Simulation summary

Zr2N2S (space group No. 194); DFT (r2SCAN); heat capacity per unit mass at constant volume and 298 K: 0.398 J g⁻¹ K⁻¹
Ba2AlH7 (space group No. 15); DFT (r2SCAN); heat capacity per unit mass at constant volume and 298 K: 0.386 J g⁻¹ K⁻¹
Na2Mo2O7 (sodium dimolybdate) (space group No. 64); DFT (r2SCAN); heat capacity per unit mass at constant volume and 298 K: 0.597 J g⁻¹ K⁻¹
YSbSe3 (space group No. 11); r2SCAN+rVV10; heat capacity per unit mass at constant volume and 298 K: 0.269 J g⁻¹ K⁻¹
RbBa2BiO5 (space group No. 71); DFT (r2SCAN); heat capacity per unit mass at constant volume and 298 K: 0.303 J g⁻¹ K⁻¹
CaMg5As4 (space group No. 164); DFT (r2SCAN); heat capacity per unit mass at constant volume and 298 K: 0.500 J g⁻¹ K⁻¹
Ba2Ca2BiAsO (space group No. 107); r2SCAN+rVV10; heat capacity per unit mass at constant volume and 298 K: 0.253 J g⁻¹ K⁻¹
Cu3Mo2O8(OH)2 (space group P-1); DFT (r2SCAN); heat capacity per unit mass at constant volume and 298 K: 0.543 J g⁻¹ K⁻¹
C22H12MnO8 (space group P-1); r2SCAN+rVV10; heat capacity per unit mass at constant volume and 298 K: 0.919 J g⁻¹ K⁻¹
Sm3Si6N11 (space group No. 100); DFT (r2SCAN); heat capacity per unit mass at constant volume and 298 K: 0.398 J g⁻¹ K⁻¹
BaFe2O4 (barium monoferrite) (space group No. 36); r2SCAN+U; heat capacity per unit mass at constant volume and 298 K: 0.442 J g⁻¹ K⁻¹
Na3VO3S (space group R3c); DFT (r2SCAN); heat capacity per unit mass at constant volume and 298 K: 0.821 J g⁻¹ K⁻¹